orthorhombic TiCoRhCu in Pmmm by r²SCAN => cell volume V 50.80 Å³, number of formula units Z 1
tetragonal CrRu6Sn in P4/mmm by PET-OMat-S (machine-learned potential) => cell volume V 115.2 Å³, number of atoms in the cell 8, volume per atom 14.40 Å³
tetragonal Ti4IrAu in P4/mmm by r²SCAN => cell volume V 96.97 Å³, number of atoms in the cell 6
V3TaRu2 in P4/mmm by GGA-PBEsol => cell volume V 82.93 Å³, number of atoms in the cell 6
tetragonal ordered MnNi6In0.5Ga0.5 in I4/mmm by r²SCAN => cell volume V (32 atoms) 369.8 Å³, volume per atom 11.56 Å³
vacancy-ordered double perovskite Rb2HfCl6 in Fm-3m by MACE-MPA-0 (machine-learned potential) => cell volume V 1144 Å³, number of formula units Z 4, volume per atom 31.78 Å³
monoclinic ordered Zr1.5Ti0.5PSe2 in Pm by r²SCAN+D3(BJ) => cell volume V 214.6 Å³, number of atoms in the cell 10
monoclinic TiNbC in Cm by BLYP => cell volume V 255.0 Å³, number of formula units Z 6, volume per atom 14.16 Å³
monoclinic KRbAl2S4 in Pm by WC => cell volume V 242.6 Å³, number of formula units Z 1, volume per atom 30.32 Å³
hexagonal Cu3As in P6_3/mmc by r²SCAN => cell volume V (Z = 2) 102.6 Å³
YCu3P2 in P-3m1 by HSE06 => cell volume V 90.53 Å³, number of formula units Z 1
tetragonal PdCoSi4 in P4/mmm by SevenNet-l3i5 (machine-learned potential) (remark: doubtful: it relaxed to a cell whose proportions differ from the given one's by over 8%) => cell volume V (6 atoms) 86.64 Å³
monoclinic ordered CsGeCl1.5Br1.5 in Cm by SevenNet-0 (machine-learned potential) => cell volume V (20 atoms) 751.0 Å³
tetragonal ordered PbMgSe0.5Te1.5 in P-4m2 by r²SCAN => cell volume V 301.4 Å³, number of atoms in the cell 8
tetragonal ordered In0.5Ga0.5N in P-4m2 by SevenNet-l3i5+D3(BJ) (machine-learned potential) => cell volume V (4 atoms) 54.17 Å³, volume per atom 13.54 Å³
trigonal CSi3 in P-3m1 by LDA => cell volume V 114.3 Å³, number of atoms in the cell 8
Tl3PbNi4O14 in R-3m by r²SCAN => cell volume V (hexagonal axes) 706.2 Å³, number of atoms in the cell 66
Bi2O2Te in I4/mmm by r²SCAN => cell volume V 203.9 Å³, number of formula units Z 2, volume per atom 20.39 Å³
monoclinic RbCrP2Se5S2 in C2 by r²SCAN+rVV10 => cell volume V 582.1 Å³, number of atoms in the cell 22, volume per atom 26.46 Å³
trigonal Y2Pt3PdGa2 in P3m1 by PET-OMAD-S (machine-learned potential) => cell volume V (8 atoms) 146.0 Å³
tetragonal CaCuAgGa2 in I-4m2 by r²SCAN => cell volume V (10 atoms) 190.8 Å³, volume per atom 19.08 Å³
monoclinic PdTi2S4 in C2/m by r²SCAN => cell volume V (14 atoms) 244.3 Å³
monoclinic In4AlBPAs5 in Cm by GGA-PBEsol => cell volume V 576.1 Å³, number of formula units Z 2
tetragonal Hf2Ti2VN5 in I4mm by GGA-PBEsol => cell volume V 202.2 Å³, number of atoms in the cell 20
tetragonal Sm2PdGa12 in P4/nbm by r²SCAN => cell volume V 563.1 Å³, number of atoms in the cell 30
cubic BiWO3 in Pm-3m by r²SCAN => cell volume V (5 atoms) 64.65 Å³, volume per atom 12.93 Å³
CrRu2Si in R-3m by HSE06 => cell volume V (hexagonal axes) 151.0 Å³, number of atoms in the cell 12, volume per atom 12.59 Å³
trigonal PtCu5 in P-3m1 by PET-OMat-S (machine-learned potential) => cell volume V (6 atoms) 76.06 Å³, volume per atom 12.68 Å³
hexagonal Hf2Se in P6_3/mmc by r²SCAN+SOC => cell volume V 124.8 Å³, number of atoms in the cell 6
tetragonal Li2CoNiAl4 in P4/mmm by GGA-PBEsol => cell volume V (8 atoms) 103.3 Å³
cubic Ag2MoO4 in Fd-3m by RPBE => cell volume V 895.4 Å³, number of formula units Z 8
Ba6MgF14 in R-3 by r²SCAN => cell volume V (hexagonal axes) 1162 Å³, number of formula units Z 3, volume per atom 18.44 Å³